DFT results

r²SCAN run on In₂AlAs₂Sb (P3m1, #156) finished: unit-cell volume = 172.2 Å³, number of formula units Z = 1
GGA-PBEsol run on Ag₂InSn (P2₁/m, #11) finished: volume of the conventional unit cell = 167.2 Å³, number of formula units Z = 2
GGA-PBEsol run on Sn₃SiGe₂O₁₂ (P2, #3) finished: unit cell volume = 276.6 Å³, number of atoms in the cell = 18
r2SCAN+rVV10 run on LaZn₁₃ (Fm-3c, #226) finished: cell volume V (112 atoms) = 1724 Å³
EAM (force field) run on AgAu₂ (Cmcm, #63) finished: cell volume V (Z = 4) = 201.4 Å³
SCAN+rVV10 run on ZrWS₃Se (P3m1, #156) finished: volume of the conventional unit cell (6 atoms) = 124.7 Å³
r2SCAN+D3(BJ)-ATM+SOC run on Cs₄H₄TeSSe₂ (Cm, #8) finished: cell volume V = 815.3 Å³, number of formula units Z = 2
GGA-PBEsol run on LBO (lithium triborate) (Pna2₁, #33) finished: cell volume V = 321.8 Å³, number of formula units Z = 4
HSE06+D3 run on Pb18TiGeO22 (I4) finished: conventional cell volume = 1483 Å³, number of atoms in the cell = 84, volume per atom = 17.66 Å³
r²SCAN run on Y₅FeAg₂ (Pbam, #55) finished: unit cell volume (16 atoms) = 408.2 Å³
GGA-PBEsol run on V₂Pd (P4/nmm, #129) finished: volume of the conventional unit cell = 81.04 Å³, number of formula units Z = 2
DFT-LDA run on CsRbMo₃Tc₃Sb₃Se₃ (P2₁/m, #11) finished: volume of the unit cell = 692.7 Å³, number of atoms in the cell = 28
r2SCAN+rVV10 run on ordered Mg₀.₂₅Zn₀.₇₅Te (I-42m, #121) finished: unit cell volume = 471.4 Å³, number of atoms in the cell = 16, volume per atom = 29.46 Å³
PET-MAD-S 1.6+D3(BJ) (machine-learned potential) run on Se (P21) (remark: doubtful) finished: volume of the unit cell = 113.9 Å³, number of atoms in the cell = 4, volume per atom = 28.47 Å³
AM05 run on Cd5ZnS2Te4 (P3m1) finished: unit-cell volume = 357.6 Å³, number of formula units Z = 1
r2SCAN+rVV10 run on InSCl (P2₁/c, #14) finished: unit cell volume (12 atoms) = 293.6 Å³